r2SCAN run on PdPtB [P2/m] finished: conventional cell volume (6 atoms) = 77.46 Å³
r2SCAN0 run on gamma-CuTi-type TiAg finished: conventional cell volume = 68.28 Å³, number of formula units Z = 2, volume per atom = 17.07 Å³
r2SCAN run on orthorhombic LaPt₂Al [Pnma, no. 62] finished: conventional cell volume (16 atoms) = 318.7 Å³, volume per atom = 19.92 Å³
SevenNet-0 (machine-learned potential) run on monoclinic BiScSb₂Se₂Te₄ [Pm, no. 6] finished: conventional cell volume = 323.9 Å³, number of atoms in the cell = 10, volume per atom = 32.39 Å³